First-principles data

| Crystal | Symmetry | Theory | Result |
|---|---|---|---|
| orthorhombic BaPbSe2 | Pmm2 | r2SCAN shifted to the HSE06 gap with spin–orbit coupling | refractive index n along [100] at λ = 589 nm 3.71; refractive index n along [010] at λ = 589 nm 4.24; real part of the refractive index for E ∥ c at 589 nm 3.50 |
| monoclinic K2VOF5 | Cm | r2SCAN shifted to the HSE06 gap | n (λ = 589 nm, E at 34° to c) 1.52; refractive index n along [010] at λ = 589 nm 1.53; principal refractive index at 589 nm (34° from a) 1.70 |
| monoclinic CuAlGe2S6 | C2/c | r2SCAN shifted to the HSE06 gap | real part of the refractive index for E ∥ c at 589 nm 2.65; refractive index n along [010] at λ = 589 nm 2.66; refractive index along a* (λ = 589 nm) 2.70 |
| C4H9NO3 | P212121 | r2SCAN+rVV10 shifted to the HSE06 gap | refractive index n along [100] at λ = 589 nm 1.55; refractive index n along [010] at λ = 589 nm 1.62; real part of the refractive index for E ∥ c at 589 nm 1.52 |
| trigonal CaAg2Se2 | P-3m1 | r2SCAN shifted to the HSE06 gap | index of refraction at 589 nm for light polarized perpendicular to the c-axis 2.78; real part of the refractive index for E ∥ c at 589 nm 2.95 |
| triclinic C6H10N4O8S2Zn | P-1 | r2SCAN+rVV10 shifted to the HSE06 gap | principal refractive index at 589 nm (22° from a) 1.58; n(589 nm) at 58° from the b axis 1.75; n(589 nm) at 32° from the b axis 1.77 |
| tetragonal Ta9O21(AsO4) | I-4 | r2SCAN shifted to the HSE06 gap | index of refraction at 589 nm for light polarized perpendicular to the c-axis 2.12; real part of the refractive index for E ∥ c at 589 nm 2.07 |
| Cs4As2S5 | Cm | r2SCAN+rVV10 shifted to the HSE06 gap | principal refractive index at 589 nm (10° from a) 1.94; refractive index n along [010] at λ = 589 nm 2.12; refractive index at 589 nm nearly normal to the ab plane 2.15 |